Calculated properties

## YLuTi2N2O4 (#5)
GGA-PBEsol results
unit cell volume (Z = 2): 224.1 Å³

## Ru3Co (#187)
MACE-MPA-0 (machine-learned potential) results
unit cell volume (Z = 1): 52.98 Å³

## BeZnSnPbP4 (#82)
r2SCAN meta-GGA results
volume of the conventional unit cell (16 atoms): 347.8 Å³

## InAlSb2 (P-4m2)
GGA-PBEsol results
cell volume: 127.3 Å³
number of formula units Z: 1

## SrPbZrTiO6 (#25)
MACE-MPA-0 (machine-learned potential) results
cell volume: 140.4 Å³
number of atoms in the cell: 10

## Ta4Fe2C (#227)
GGA-PBE results
conventional cell volume (Z = 16): 1592 Å³

## Sr2RuGa (#160)
r2SCAN+rVV10 results
unit cell volume (hexagonal axes): 389.5 Å³
number of formula units Z: 3

## Sr2ZnSbP (#36)
r2SCAN+rVV10 results
unit cell volume (Z = 4): 575.2 Å³
volume per atom: 28.76 Å³

## Sr4Ni3AuIn4 (#6)
GGA-PBEsol results
unit cell volume (Z = 1): 279.2 Å³

## Y2Fe3Si4 (#72)
r2SCAN meta-GGA results
unit cell volume (36 atoms): 582.8 Å³

## MgCu2GeTe4 (I-42m)
DFT-LDA results
cell volume (16 atoms): 434.7 Å³

## ordered In0.75Al0.25P0.75Sb0.25 (#160)
PET-OMat-S (machine-learned potential) results
unit cell volume (hexagonal axes): 651.8 Å³
number of atoms in the cell: 24
volume per atom: 27.16 Å³

## cubic BaTiO3
GGA-PBE results
cell volume: 65.98 Å³
number of atoms in the cell: 5
volume per atom: 13.20 Å³

## HfTe2Se (#11)
HSE06+D3(BJ) results
cell volume (Z = 2): 197.6 Å³
volume per atom: 24.70 Å³

## GaAlNSb (R3m)
rVV10 results
volume of the unit cell (hexagonal axes): 235.9 Å³
number of atoms in the cell: 12

## KFe2PdBr8 (#8)
r2SCAN+U+rVV10 results
volume of the conventional unit cell (Z = 2): 724.3 Å³
volume per atom: 30.18 Å³

## YLu3Zr2P6 (#38)
GGA-PBEsol results
remark: doubtful: it relaxed to a cell whose proportions differ from the given one's by over 8%
unit-cell volume (24 atoms): 469.0 Å³

## HoSI (#59)
rVV10 results
conventional cell volume (6 atoms): 202.1 Å³
volume per atom: 33.68 Å³

## In3AlAs4 (#156)
GGA-PBEsol results
volume of the conventional unit cell: 214.1 Å³
number of formula units Z: 1
volume per atom: 26.76 Å³

## PbHgSe2 (#12)
GGA-PBEsol results
cell volume: 407.9 Å³
number of formula units Z: 4

## BaThO3 (#74)
r2SCAN meta-GGA results
conventional cell volume: 366.6 Å³
number of atoms in the cell: 20

## LuAuO2 (#194)
PBE0+SOC results
unit cell volume: 126.0 Å³
number of formula units Z: 2

## MgSiAs2 (#33)
GGA-PBE results
volume of the unit cell (16 atoms): 387.0 Å³

## WMoS3Se (P3m1)
DFT-LDA results
unit cell volume: 105.6 Å³
number of formula units Z: 1
volume per atom: 17.59 Å³